Computed values

With r2SCAN+U+rVV10, we obtain for iron tin fluoride (FeSn₂F₆) in P1̄ an ω_max of 453 cm^-1, a frequency of the uppermost LO branch as q → 0 of 453 cm^-1, a phonon band center of 205 cm^-1, a Debye temperature Θ_D based on the mean phonon frequency ⟨ω⟩ of 393 K, a maximum phonon gap width Δω_max of 0 cm^-1 and a zero-point energy (ZPE) of 38.1 meV/atom.
Calculations on LiGaSi₅As₆ in P31m with r²SCAN yield a shear modulus of 20 GPa and an E of 49 GPa.
Calculations on iron(III) selenate (Fe₂(SeO₄)₃) in R3̄ with r2SCAN+U yield an electron DOS effective mass of 15 m_e, a N_c at room temperature of 1.5e+21 per cm³, an energy separation to the next conduction band of the same spin of 0.00 eV, a spin splitting between the conduction band edges of 0.01 eV, a hole eff. mass of 25 m_e and a valence-band density-of-states effective mass of 15 m_e.
With r2SCAN with HSE06 band edges, we obtain for a Nb_{Ti} center in zinc hexafluorotitanate (ZnTiF₆) in R3̄ (remark: further charges may be stable) a full width at half maximum of the emission band at room temperature for hole capture at charge 0 of 0.72 eV.